{"formula": "orthorhombic Ge3O8Sn", "sg": "Cmmm", "xc": "PET-MAD-S 1.6+D3(BJ) (machine-learned potential)", "volume of the conventional unit cell [Å³]": 238.1, "number of formula units Z": 2, "volume per atom [Å³]": 9.919}
{"formula": "monoclinic CuIr2Y2", "sg": "C2/c", "xc": "r2SCAN", "volume of the conventional unit cell [Å³]": 391.2, "number of atoms in the cell": 20}
{"formula": "rhombohedral Ca3Se4Sn", "sg": "R-3m", "xc": "r2SCAN", "volume of the conventional unit cell (hexagonal axes) [Å³]": 639.6, "number of atoms in the cell": 24}
{"formula": "hexagonal BaCaOS", "sg": "P63mc", "xc": "r2SCAN", "volume of the conventional unit cell (8 atoms) [Å³]": 207.6, "volume per atom [Å³]": 25.96}
{"formula": "triclinic Al5Mg", "sg": "P1", "xc": "MACE-MPA-0 (machine-learned potential)", "remark": "doubtful", "volume of the conventional unit cell (6 atoms) [Å³]": 104.4}
{"formula": "monoclinic OsP4Ru", "sg": "P2/m", "xc": "PET-MAD-S 1.6 (machine-learned potential)", "volume of the conventional unit cell (6 atoms) [Å³]": 88.37}
{"formula": "cubic Ba2O6PuRu", "sg": "Fm-3m", "xc": "r2SCAN", "volume of the conventional unit cell (40 atoms) [Å³]": 584.0}
{"formula": "ScVCl6", "sg": "P-31c", "xc": "r2SCAN", "volume of the conventional unit cell (Z = 2) [Å³]": 414.7}
{"formula": "cubic FeLiNbSi", "sg": "F-43m", "xc": "r2SCAN", "volume of the conventional unit cell (Z = 4) [Å³]": 193.9}
{"formula": "Hf3P", "sg": "I-4", "xc": "r2SCAN", "volume of the conventional unit cell [Å³]": 606.9, "number of atoms in the cell": 32}
{"formula": "trigonal C4Ge2Pb5Sn", "sg": "P3m1", "xc": "PBE", "volume of the conventional unit cell (12 atoms) [Å³]": 274.1, "volume per atom [Å³]": 22.84}
{"formula": "Ta5Mo2", "sg": "R-3m", "xc": "LDA", "volume of the conventional unit cell (hexagonal axes) [Å³]": 348.1, "number of formula units Z": 3}
{"formula": "Cs4NaPbNS3", "sg": "P-1", "xc": "r2SCAN", "volume of the conventional unit cell [Å³]": 2159, "number of formula units Z": 6}
{"formula": "Cd4STe3", "sg": "P3m1", "xc": "PET-MAD-S 1.6 (machine-learned potential)", "volume of the conventional unit cell [Å³]": 260.5, "number of formula units Z": 1, "volume per atom [Å³]": 32.57}
{"formula": "monoclinic As2GaInO8", "sg": "C2", "xc": "r2SCAN", "remark": "doubtful: two programs disagree under PBEsol", "volume of the conventional unit cell (24 atoms) [Å³]": 367.6}
{"formula": "tetragonal SbScSrTe", "sg": "P4/mmm", "xc": "r2SCAN+rVV10", "volume of the conventional unit cell [Å³]": 123.1, "number of atoms in the cell": 4, "volume per atom [Å³]": 30.77}